Q: What does DFT-r2SCAN give for Y4Ni3Pd [Pmm2]?
A: The interband ε2 (0.5 eV) is 35, the interband ε2 (0.75 eV) is 32, the interband ε2 (1 eV) is 27, the interband ε2 (1.25 eV) is 31, the interband ε2 (1.5 eV) is 25 and the interband ε2 (2 eV) is 17.

Task: estimate the DFT-r2SCAN result for MnPd₆Pt [Fm-3m].
Answer: permittivity at 633 nm (ε1) -13 and permittivity at 633 nm (ε2) 15

Q: What does DFT-r2SCAN give for Y₂NiIrSi₄ [Amm2]?
A: The interband ε2 (0.5 eV) is 64, the interband ε2 (0.75 eV) is 36, the interband ε2 (1 eV) is 28, the interband ε2 (1.25 eV) is 19, the interband ε2 (1.5 eV) is 15 and the interband ε2 (2 eV) is 15.

Q: What does r2SCAN+U+rVV10 give for NH4Co(HCO2)Cl2 [C2/c]?
A: The field gradient Vzz (N) is -0.87 ×10²¹ V/m², the field gradient's asymmetry (N) is 0.95, the quadrupole coupling size (N) is 0.430 MHz, the highest NQR line (N) is 0.424 MHz, the field gradient Vzz (Co) is 9.14 ×10²¹ V/m² and the field gradient's asymmetry (Co) is 0.43.

Task: estimate the DFT-HSE06 result for Cs₂NaScH₆ [Fm-3m].
Answer: theoretical smallest direct gap 4.222 eV and hole mass (harmonic mean over directions) 1.645 m_e

Task: estimate the DFT-r2SCAN result for ScMg₂Co₉ [R-3m].
Answer: density 6.61 g/cm³

Task: estimate the r2SCAN+U result for Ca2Mn(PO4)2·2H2O [P-1] (at 300 K).
Answer: lattice thermal conductivity (a) 3.8 W/(m K), lattice thermal conductivity (b) 3.4 W/(m K) and lattice thermal conductivity (c) 3.0 W/(m K)

Task: estimate the RPA@r2SCAN result for NaCl-type MoN.
Answer: energy relative to the P63/mmc structure 350.6 meV/atom

Task: estimate the DFT-r2SCAN result for ZnCrTeO6 [P-31c].
Answer: other spins edge below the valence band top 0.88 eV and other spins edge above the conduction band bottom 1.27 eV

Task: estimate the DFT-r2SCAN result for Ba₂DySbO₆ [Fm-3m].
Answer: rms displacement along one axis at 298 K (Ba) 0.084 Å, rms displacement along one axis at 298 K (Dy) 0.057 Å, rms displacement along one axis at 298 K (Sb) 0.050 Å and rms displacement along one axis at 298 K (O) 0.102 Å

Q: What does r2SCAN+rVV10 give for Ag₃TaSe₂S₂ [Cmm2]?
A: The highest phonon frequency is 391 cm-1, the highest longitudinal phonon frequency at gamma is 391 cm-1, the mean phonon frequency is 158 cm-1, the Debye temperature of the mean phonon frequency is 303 K, the widest phonon gap is 96 cm-1 and the zero point energy is 29.4 meV/atom.

Q: What does r2SCAN shifted to the HSE06 gap give for Tl₂MoO₄ [C2]?
A: The refractive index at long wavelengths is 2.14, the electronic permittivity is 4.57, the refractive index at 589 nm is 2.22, the birefringence at long wavelengths is 0.052, the birefringence at 589 nm is 0.069 and the Abbe number is 20.

Task: estimate the BLYP result for Ce7Ni3 [P63mc].
Answer: elastic constant C33 59.1 GPa, elastic constant C44 16.2 GPa and elastic constant C66 15.6 GPa

Task: estimate the r2SCAN+U shifted to the HSE06 gap result for Ca₆Co₃RhO₁₂ [P-1].
Answer: theoretical onset above band gap 0.02 eV and onset of direct absorption at 10 per μm 1.08 eV

Q: What does DFT-r2SCAN give for Rb₂LiCoH₆ [P-3m1] (temp. 300 K)?
A: The cubic forces at classical thermal displacements percent of harmonic is 20.

Q: What does Boltzmann equation in r2SCAN+U give for YNi₄In₃O₁₄ [R-3m] (temperature: 300)?
A: The mean lattice thermal conductivity in r2SCAN+U at 300 K is 4.82 W/(m K), the lattice thermal conductivity in its worst direction at 300 K by the Boltzmann equation in r2SCAN+U is 4.66 W/(m K), the ratio of the best direction's lattice thermal conductivity to the worst's at 300 K by the Boltzmann equation in r2SCAN+U is 1.10, the mean width of the phonons, as a share of their frequency, in r2SCAN+U at 300 K is 2.2 % and the share of the lattice thermal conductivity that is tunnelling between modes at 300 K by the Boltzmann equation in r2SCAN+U is 13.36 %.

Q: What does DFT-r2SCAN give for the (110) surface plane of MgCu2-type BaRh₂ (outermost layer a half layer of Rh, subsurface BaRh)?
A: The work function is 2.90 eV.

Task: estimate the DFT-r2SCAN result for CuSbTe [P2₁3].
Answer: nearest neighbours (Cu–Sb) 2.70 Å and nearest neighbours (Cu–Te) 2.73 Å

Task: estimate the DFT (LDA) result for moganite (SiO₂) [C2/c] (uniaxial [100] strain of +1.5%).
Answer: theoretical band gap 5.76 eV
In the lab, unstrained SiO2 (amorphous, fused silica) shows a band gap of 8.9 eV.

Q: What does DFT-r2SCAN give for ordered Ta₁.₅Nb₀.₅Co [Fmm2]?
A: The theoretical band gap with spin-orbit coupling is 0.00 eV.

Q: What does HSE12s give for BeZn₂STe₂ [P6₃mc]?
A: The theoretical smallest direct gap is 1.540 eV.

Task: estimate the r2SCAN with HSE06 band edges result for the Ta_Hf defect in HfS₂ [Fd-3m] (growth conditions giving the lowest defect formation energy) (remark: further charges may be stable).
Answer: formation energy with Fermi level in mid gap -0.17 eV

Q: What does r2SCAN with spin–orbit coupling give for CsAs₂S₄ [P-1]?
A: The valence spin splitting is 0.00 meV, the valence spin splitting coefficient α is 0.00 eV Å, the conduction spin splitting is 0.00 meV and the conduction spin splitting coefficient α is 0.00 eV Å.

Task: estimate the r2SCAN with spin–orbit coupling result for hole transport in SrSnV₂O₈ [C2/c].
Answer: Seebeck coefficient at 900 K (doping 1e+18 per cm³) 820 μV/K, Seebeck coefficient at 900 K (doping 1e+19 per cm³) 622 μV/K, Seebeck coefficient at 900 K (doping 1e+20 per cm³) 424 μV/K and Seebeck coefficient at 900 K (doping 1e+21 per cm³) 227 μV/K